Simulation summary

formula; experiment; method; remark; result
CaCN₂(11-20) on top of Ba₃P₄(010); -; r2SCAN+rVV10 with HSE06 band edges; -; "VBM of the film relative to the substrate -2.14 eV; CBM of the film relative to the substrate 1.65 eV"
ZnGeAs₂(100) on top of InGaAs₂(001) [zincblende (100)], lattice match 3; -; r2SCAN+rVV10 with HSE06 band edges; not checked against measurements; "VBM of the film relative to the substrate 0.06 eV; CBM of the film relative to the substrate 0.53 eV"
tetragonal PbTiO₃(100) on top of CaZrO₃(010); -; r2SCAN+rVV10 with HSE06 band edges; -; "VBM of the film relative to the substrate 1.32 eV; CBM of the film relative to the substrate -1.46 eV"
CaS(100) on top of TmOI(001), lattice match 2; -; r2SCAN+rVV10 with HSE06 band edges; 4f levels left out; "VBM of the film relative to the substrate 1.43 eV; CBM of the film relative to the substrate 0.814 eV"
InOF(100) on top of Ca₃VN₃(001); -; r2SCAN+rVV10 with HSE06 band edges; -; "VBM of the film relative to the substrate -3.24 eV; CBM of the film relative to the substrate -2.00 eV"
Ag₂BaS₂(0001) on top of Si(110), lattice match 2; -; r2SCAN+rVV10 with HSE06 band edges; -; "VBM of the film relative to the substrate -0.593 eV; CBM of the film relative to the substrate 0.278 eV"
AlInP₂(100) [zincblende (110)] on top of SiC₂N₄(110); -; r2SCAN+rVV10 with HSE06 band edges; -; "VBM of the film relative to the substrate 2.08 eV; CBM of the film relative to the substrate -1.29 eV"
BaO(100) on top of ZnSe(100), lattice match 2; -; r2SCAN+rVV10 with HSE06 band edges; -; "VBM of the film relative to the substrate -0.884 eV; CBM of the film relative to the substrate 0.00107 eV"
Ca₃Ti₂O₇(100) on top of BiGaO₃(001); -; r2SCAN+rVV10 with HSE06 band edges; -; "VBM of the film relative to the substrate -1.27 eV; CBM of the film relative to the substrate -0.175 eV"
Fd-3m ZnAl2O4(100) on P4/nmm NdOCl(001); -; r2SCAN+rVV10 with HSE06 band edges; 4f levels left out; "VBM of the film relative to the substrate -0.64 eV; CBM of the film relative to the substrate -0.54 eV"
InGaAs₂(112) [zincblende (110)] on top of cubic CdSe(110), lattice match 2; -; DFT-HSE06; not checked against measurements; "VBM of the film relative to the substrate 0.88 eV; CBM of the film relative to the substrate 0.08 eV"
ZnSb₂O₆(100) on top of RuGe(100); -; r2SCAN+rVV10 with HSE06 band edges; -; "VBM of the film relative to the substrate -2.91 eV; CBM of the film relative to the substrate -0.64 eV"
hexagonal GaN(11-20) on top of CaGeN₂(001); -; r2SCAN+rVV10 with HSE06 band edges; -; "VBM of the film relative to the substrate 0.596 eV; CBM of the film relative to the substrate -0.214 eV"
AgInTe₂(001) on top of AgI(100), lattice match 2; -; r2SCAN+rVV10 with HSE06 band edges; not checked against measurements; "VBM of the film relative to the substrate 0.38 eV; CBM of the film relative to the substrate -1.10 eV"
InSb(100) on top of Te₂SO₇(010); -; r2SCAN+rVV10 with HSE06 band edges; -; "VBM of the film relative to the substrate 2.48 eV; CBM of the film relative to the substrate -2.26 eV"
F-43m ZnTe(100) on P63mc AlN(10-10); -; r2SCAN+rVV10 with HSE06 band edges; -; "VBM of the film relative to the substrate 2.12 eV; CBM of the film relative to the substrate -1.49 eV"
PdSe₂(001) on top of SrTiO₃(110); -; r2SCAN+rVV10 with HSE06 band edges; -; VBM of the film relative to the substrate 1.88 eV
BP(110) on top of CoSb₃(110); -; r2SCAN+rVV10 with HSE06 band edges; -; "VBM of the film relative to the substrate -0.306 eV; CBM of the film relative to the substrate 0.850 eV"
Amm2 KNbO3(010) on F-43m CdS(110); -; r2SCAN+rVV10 with HSE06 band edges; -; "VBM of the film relative to the substrate -1.37 eV; CBM of the film relative to the substrate -0.188 eV"
MgAl₂O₄(100) on top of tetragonal ZrO₂(001); -; r2SCAN+rVV10 with HSE06 band edges; -; "VBM of the film relative to the substrate -0.943 eV; CBM of the film relative to the substrate 0.635 eV"
AlSb(110) on top of InAs(110); the interface of AlSb with InAs: valence band offset 0.18 eV (AlSb's edge is the higher, (001) face), conduction band offset 1.35 eV (AlSb's edge is the higher, InAs Gamma minimum to AlSb X minima); r2SCAN+rVV10 with HSE06 band edges; -; "VBM of the film relative to the substrate 0.186 eV; CBM of the film relative to the substrate 1.45 eV"
FeGa₃(101) on top of TiO₂(100) (P4₂/mnm); -; r2SCAN+rVV10 with HSE06 band edges; -; "VBM of the film relative to the substrate 2.34 eV; CBM of the film relative to the substrate -0.11 eV"
Ag₂BaGeS₄(100) on top of RbTmS₂(0001); -; r2SCAN+rVV10 with HSE06 band edges; 4f levels left out; "VBM of the film relative to the substrate -1.31 eV; CBM of the film relative to the substrate -2.86 eV"
Fm-3m AgCl(100) on F-43m InAs(100); -; r2SCAN+rVV10 with HSE06 band edges; -; "VBM of the film relative to the substrate -1.32 eV; CBM of the film relative to the substrate 0.746 eV"
As₂S₃(010) on top of Cu₂O(110); -; r2SCAN+rVV10 with HSE06 band edges; -; "VBM of the film relative to the substrate -1.28 eV; CBM of the film relative to the substrate -0.531 eV"
monoclinic HfZrO₄(001) [ferroelectric hafnia (100)] on top of SrSe(100); -; r2SCAN+rVV10 with HSE06 band edges; -; "VBM of the film relative to the substrate -2.69 eV; CBM of the film relative to the substrate 0.09 eV"
Fm-3m GeTe(100) on F-43m AlP(100), fit 2; -; r2SCAN+rVV10 with HSE06 band edges; -; "VBM of the film relative to the substrate 1.17 eV; CBM of the film relative to the substrate -0.816 eV"
ThS₂(100) on top of MgO(100), lattice match 2; -; r2SCAN+rVV10 with HSE06 band edges; -; "VBM of the film relative to the substrate -0.353 eV; CBM of the film relative to the substrate -5.40 eV"
BaSe(100) on top of TlF₃(010); -; r2SCAN+rVV10 with HSE06 band edges; -; "VBM of the film relative to the substrate 3.77 eV; CBM of the film relative to the substrate 3.19 eV"
cubic SrZrO₃(100) on top of Bi₂OS₂(001); -; r2SCAN+rVV10 with HSE06 band edges; -; VBM of the film relative to the substrate -1.04 eV
InP(110) on top of AlGaAs₂(112) [zincblende (110)], lattice match 2; -; r2SCAN+rVV10 with dielectric-dependent hybrid r2SCAN band edges; not checked against measurements; "VBM of the film relative to the substrate -0.11 eV; CBM of the film relative to the substrate -0.43 eV"
I41/amd TbPO4(100) on P63/mmc MoTe2(0001); -; r2SCAN+rVV10 with HSE06 band edges; 4f levels left out; "VBM of the film relative to the substrate -3.49 eV; CBM of the film relative to the substrate 3.21 eV"